DFT results

rhombohedral Sc7CoCl12 in R-3, conduction electrons by r2SCAN + spin-orbit coupling (remark: The undoped crystal's own electrons and holes change the coefficient by 10 μV/K or more up to 10²⁰ per cm³ at 300 K, up to 10²¹ at 600 K and up to 10²¹ at 900 K, and the second set's often at heavier doping and lower temperature too. Those values, of which some even have their sign reversed, hang on the gap, and on giving electrons and holes the same relaxation time. r2SCAN usually makes a gap too narrow. HSE06 gives these bands a gap of 0.65 eV; The electrons are so heavy that they may hop rather than move in bands, which the calculation assumes) -> thermoelectric power at 900 K and a carrier density of 1e+18 cm⁻³ 162 μV K⁻¹, thermoelectric power at 900 K and a carrier density of 1e+19 cm⁻³ 162 μV K⁻¹, thermoelectric power at 900 K and a carrier density of 1e+20 cm⁻³ 160 μV K⁻¹, thermoelectric power at 900 K and a carrier density of 1e+21 cm⁻³ 114 μV K⁻¹
NaRhSeS in R3m by r2SCAN meta-GGA -> in-plane electron effective mass m*ab 0.32 mₑ, electron mass parallel to the c-axis 0.47 mₑ